Computed values

Crystal  Space group  System  Functional  Result
zinc beryllium sulfide (Zn₃BeS₄)  I4̄2m  Er_Zn, site 2a at 0 0 0  r2SCAN with HSE06 band edges  zero phonon line (hole capture at charge 0) 3.35 eV; relaxation energy (hole capture at charge 0) 0.27 eV; mean phonon energy (hole capture at charge 0) 37 meV; lower bound on the Huang Rhys factor (hole capture at charge 0) 7.4; classical barrier to nonradiative capture (hole capture at charge 0) 8.61 eV; emission peak if radiative (hole capture at charge 0) 3.08 eV
delafossite CuInO₂  -  Oᵢ  r2SCAN with HSE06 band edges  zero phonon line (electron capture at charge +1) 1.03 eV; relaxation energy (electron capture at charge +1) 0.19 eV; emission peak if radiative (electron capture at charge +1) 0.84 eV; emission width at 300 K (electron capture at charge +1) 0.23 eV